At the DFT-r2SCAN level, Ca$_5$Ge$_2$As (I4/mcm, #140) shows an absolute value of eQV_zz/h at the arsenic nucleus of 11.7 MHz and a maximum arsenic nuclear quadrupole resonance (NQR) frequency of 5.86 MHz.
At the DFT-r2SCAN level, Zr2Au6Zn (C2/m) shows an absolute value of eQV_zz/h at the zinc nucleus of 2.96 MHz and a maximum zinc nuclear quadrupole resonance (NQR) frequency of 0.850 MHz.
At the DFT-r2SCAN level, Ca$_3$PtGa$_3$Si$_2$ (P-62m, #189) shows an absolute value of eQV_zz/h at the gallium nucleus of 25.0 MHz, a maximum gallium nuclear quadrupole resonance (NQR) frequency of 12.6 MHz, a principal component of the electric field gradient at the silicon site of -6.03 ×10²¹ V/m² and a η$_Q$(Si) of 0.00.
According to DFT-r2SCAN, Ca$_2$Ag$_3$ZnSn$_4$ (P-4m2, #115) has an absolute value of eQV_zz/h at the zinc nucleus of 5.43 MHz and a maximum zinc nuclear quadrupole resonance (NQR) frequency of 1.63 MHz.
At the DFT-r2SCAN level, V$_4$CoGaC$_2$ (P-6m2, #187) shows an absolute value of eQV_zz/h at the gallium nucleus of 51.4 MHz, a maximum gallium nuclear quadrupole resonance (NQR) frequency of 25.7 MHz, a principal component of the electric field gradient at the carbon site of 0.10 ×10²¹ V/m² and a η$_Q$(C) of 0.20.
At the DFT-r2SCAN level, TiNiRhIn (I-4m2) shows an absolute value of eQV_zz/h at the indium nucleus of 29.8 MHz and a maximum indium nuclear quadrupole resonance (NQR) frequency of 4.97 MHz.
According to DFT-r2SCAN, NaCaVO$_4$ (Cmcm, #63) has an absolute value of eQV_zz/h at the calcium nucleus of 1.61 MHz, a maximum calcium nuclear quadrupole resonance (NQR) frequency of 0.345 MHz, a principal component of the electric field gradient at the vanadium site of 0.72 ×10²¹ V/m², a η$_Q$(V) of 0.38, an absolute value of eQV_zz/h at the vanadium nucleus of 0.902 MHz and a maximum vanadium nuclear quadrupole resonance (NQR) frequency of 0.190 MHz.
At the DFT-r2SCAN level, Y$_4$CuZn$_2$Ga (R-3m, #166) shows an absolute value of eQV_zz/h at the zinc nucleus of 0.826 MHz, a maximum zinc nuclear quadrupole resonance (NQR) frequency of 0.248 MHz, a principal component of the electric field gradient at the gallium site of -0.79 ×10²¹ V/m², a η$_Q$(Ga) of 0.00, an absolute value of eQV_zz/h at the gallium nucleus of 3.27 MHz and a maximum gallium nuclear quadrupole resonance (NQR) frequency of 1.63 MHz.